Calculations on Li2CeP2 (P-3m1) with r2SCAN shifted to the HSE06 gap yield a refractive index at 589 nm (E ⊥ c) of 4.82 and a n_c(589 nm) of 3.92.

Calculations on KHI (R3m) with r2SCAN shifted to the HSE06 gap+SOC yield a refractive index at 589 nm (E ⊥ c) of 1.77 and a n_c(589 nm) of 1.78.

With r2SCAN shifted to the HSE06 gap, we obtain for Na2LiVO4 (Pmn21) a n_a(589 nm) of 1.78, a real part of the refractive index for E ∥ b at 589 nm of 1.77 and a n_c(589 nm) of 1.78.

Calculations on SrScInBr6 (P-31c) with r2SCAN+rVV10 shifted to the HSE06 gap yield a refractive index at 589 nm (E ⊥ c) of 2.03 and a n_c(589 nm) of 2.02.

Calculations on KTcF8 (P4/nmm) with r2SCAN shifted to the HSE06 gap yield a refractive index at 589 nm (E ⊥ c) of 1.92 and a n_c(589 nm) of 1.87.

Calculations on Rb2KAg3As2 (R-3m) with r2SCAN+rVV10 shifted to the HSE06 gap yield a refractive index at 589 nm (E ⊥ c) of 3.53 and a n_c(589 nm) of 3.09.

With r2SCAN+rVV10 shifted to the HSE06 gap, we obtain for ordered SeI0.5Br0.5 (C2/c) a RI at 589 nm (45° from the c axis) of 2.34, a real part of the refractive index for E ∥ b at 589 nm of 2.29 and a refractive index at 589 nm in a direction 43° from the a axis of 6.37.

Calculations on LiBaErS3 (Cmcm) with r2SCAN shifted to the HSE06 gap yield a n_a(589 nm) of 2.39, a real part of the refractive index for E ∥ b at 589 nm of 2.32 and a n_c(589 nm) of 2.34.

Calculations on Li2CeCoO4 (I-42m) with r2SCAN+U shifted to the HSE06 gap yield a refractive index at 589 nm (E ⊥ c) of 2.47 and a n_c(589 nm) of 2.46.

With r2SCAN+U+rVV10 shifted to the HSE06 gap, we obtain for C12H18Dy2N2NiO20 (P-1) a n (λ = 589 nm, E at 15° to b) of 1.51, a refractive index at 589 nm in a direction 39° from the a axis of 1.59 and a RI at 589 nm (37° from the c axis) of 1.68.

With r2SCAN+rVV10 shifted to the HSE06 gap, we obtain for AcSCl (P21/c) a n(589 nm) for E ⊥ bc of 2.03, a n_c(589 nm) of 2.11 and a real part of the refractive index for E ∥ b at 589 nm of 2.12.

Calculations on Na3NpO4(OH)2·2H2O (P21/c) with r2SCAN shifted to the HSE06 gap yield a refractive index at 589 nm in a direction 24° from the a axis of 1.63, a real part of the refractive index for E ∥ b at 589 nm of 1.77 and a RI at 589 nm (47° from the c axis) of 1.81.

With r2SCAN shifted to the HSE06 gap, we obtain for BaEu2Ti2O7 (I4/mmm) a refractive index at 589 nm (E ⊥ c) of 1.26 and a n_c(589 nm) of 1.81.

With r2SCAN+U shifted to the HSE06 gap, we obtain for WO2F (Pc) a real part of the refractive index for E ∥ b at 589 nm of 0.90, a RI at 589 nm (11° from the c axis) of 1.40 and a refractive index at 589 nm in a direction 25° from the a axis of 1.65.

Calculations on C2H2CuN3 (P-1) with r2SCAN+rVV10 shifted to the HSE06 gap yield a refractive index at 589 nm in a direction 40° from the a axis of 1.69, a RI at 589 nm (20° from the c axis) of 2.03 and a refractive index at 589 nm in a direction 50° from the a axis of 2.04.

Calculations on RaGa2Sb2O7 (R32) with r2SCAN shifted to the HSE06 gap yield a refractive index at 589 nm (E ⊥ c) of 1.90 and a n_c(589 nm) of 1.82.

Calculations on Sr5TaN5 (Pbcm) with r2SCAN shifted to the HSE06 gap yield a n_a(589 nm) of 2.44, a real part of the refractive index for E ∥ b at 589 nm of 2.52 and a n_c(589 nm) of 2.48.

With r2SCAN+rVV10 shifted to the HSE06 gap, we obtain for AgAlSnSe4 (I-4) a refractive index at 589 nm (E ⊥ c) of 3.11 and a n_c(589 nm) of 2.97.

Calculations on Ba3LaZnWReO12 (R3m) with r2SCAN shifted to the HSE06 gap yield a refractive index at 589 nm (E ⊥ c) of 2.33 and a n_c(589 nm) of 2.27.

With r2SCAN shifted to the HSE06 gap+SOC, we obtain for thallium hexafluorophosphate (R-3) a refractive index at 589 nm (E ⊥ c) of 1.56 and a n_c(589 nm) of 1.57.

Calculations on Eu5SiO4Cl6 (C2/c) with r2SCAN shifted to the HSE06 gap yield a refractive index at 589 nm in a direction 37° from the a axis of 1.88, a real part of the refractive index for E ∥ b at 589 nm of 1.89 and a RI at 589 nm (23° from the c axis) of 1.90.

With r2SCAN+rVV10 shifted to the HSE06 gap, we obtain for ZnCl2·3H2O (P-1) a refractive index at 589 nm in a direction 30° from the a axis of 1.59, a n (λ = 589 nm, E at 31° to b) of 1.61 and a RI at 589 nm (35° from the c axis) of 1.63.

With r2SCAN shifted to the HSE06 gap, we obtain for Sr2Fe2OSe2F2 (I4/mmm) a refractive index at 589 nm (E ⊥ c) of 2.26 and a n_c(589 nm) of 2.06.

With r2SCAN+rVV10 shifted to the HSE06 gap, we obtain for C6H12CuN2O4 (P21/c) a RI at 589 nm (43° from the c axis) of 1.58, a real part of the refractive index for E ∥ b at 589 nm of 1.61 and a refractive index at 589 nm in a direction 42° from the a axis of 1.74.